{"compound": "orthorhombic AgBe2AlTe4", "space_group": "Pmn21, no. 31", "method": "r2SCAN+rVV10", "cell volume V (16 atoms) [Å³]": 417.9}
{"compound": "tetragonal MgScBi", "space_group": "P4/nmm, no. 129", "method": "MACE-MPA-0 (machine-learned potential)", "unit cell volume (6 atoms) [Å³]": 150.8}
{"compound": "tetragonal TiSi3C4", "space_group": "P-4m2, no. 115", "method": "SevenNet-0 (machine-learned potential)", "volume of the unit cell [Å³]": 88.46, "number of formula units Z": 1}
{"compound": "C14 Laves phase TiFe2", "space_group": "P63/mmc, no. 194", "method": "SevenNet-l3i5 (machine-learned potential)", "unit-cell volume [Å³]": 150.2, "number of atoms in the cell": 12}
{"compound": "Au3Bi", "space_group": "R-3m", "method": "r2SCAN", "cell volume V (hexagonal axes) [Å³]": 760.0, "number of atoms in the cell": 36}
{"compound": "hexagonal InGaSSe", "space_group": "P63mc, no. 186", "method": "MACE-MPA-0+D3(BJ) (machine-learned potential)", "volume of the conventional unit cell [Å³]": 208.7, "number of formula units Z": 2, "volume per atom [Å³]": 26.08}
{"compound": "L21 MnRh2Al", "method": "PBEsol", "unit cell volume [Å³]": 211.5, "number of atoms in the cell": 16, "volume per atom [Å³]": 13.22}
{"compound": "tetragonal V2Se", "space_group": "P4/nmm, no. 129", "method": "HSE06+D3(BJ)", "unit-cell volume (Z = 2) [Å³]": 84.92}
{"compound": "Ge2BiSbTe5", "space_group": "Cm", "method": "PBEsol", "cell volume (Z = 2) [Å³]": 548.5}
{"compound": "tetragonal Mn2CdGe", "space_group": "I4mm, no. 107", "method": "PET-OMat-S (machine-learned potential)", "unit-cell volume [Å³]": 127.3, "number of atoms in the cell": 8}
{"compound": "monoclinic Na3Li5Fe4O12", "space_group": "C2/m, no. 12", "method": "r2SCAN+U", "conventional cell volume [Å³]": 450.2, "number of formula units Z": 2, "volume per atom [Å³]": 9.380}
{"compound": "HfNbSn", "space_group": "I4mm", "method": "r2SCAN", "conventional cell volume [Å³]": 122.2, "number of formula units Z": 2}